* AsInSe (Pnma, orthorhombic): optB86b-vdW cell volume V (12 atoms) 320.2 Å³
* CoMoSi (Pnma, orthorhombic): r²SCAN unit-cell volume 149.4 Å³, number of formula units Z 4